When ordered In0.25Al0.75P0.25As0.75 (P3m1, trigonal) is calculated with HSE06, the calculated energy gap is 1.76 eV.
We ran r2SCAN50 on GaBP2 (R3m) (+3% biaxial strain in the (0001) plane, other dimensions held) and found that its calculated energy gap is 3.62 eV.
We ran LAK on BaIrRhO6 (barium iridium rhodium oxide) (P312, trigonal) (uniaxially strained by +1% along [0001]) and found that its calculated energy gap is 0.00 eV.
We ran HSE06 on CaSbS2Br (C2/m) and found that its calculated energy gap is 2.28 eV.
When MgGaSiN3 (Cc, monoclinic) (+2% equibiaxial strain in (001)) is calculated with HSE06, the calculated energy gap is 4.64 eV.
When K2CaCu3F12 (potassium calcium copper fluoride) (C2/m, monoclinic) is calculated with HSE06, the calculated energy gap is 0.00 eV.
We ran HSE06 on the Ni-Ru-Rh compound NiRuRh4 (Pmmm, orthorhombic) and found that its calculated energy gap is 0.00 eV.
When ordered Ga0.5Al0.5N (R-3m, rhombohedral) (under an applied pressure of 6 GPa) is calculated with TPSSh, the calculated energy gap is 3.58 eV.
We ran PBE0 on Li3H2F (P-3m1) and found that its calculated energy gap is 6.15 eV.
When the Ta-Pt compound Ta2Pt (P4/nmm, tetragonal) is calculated with HSE06, the calculated energy gap is 0.00 eV.
We ran r²SCAN on Tl3In(AsO4)2 (C2/m, monoclinic) and found that its calculated energy gap is 3.04 eV.
We ran HSE06 on CaPb4Se5 (calcium lead selenide) (I4/mmm, tetragonal) and found that its calculated energy gap is 1.09 eV.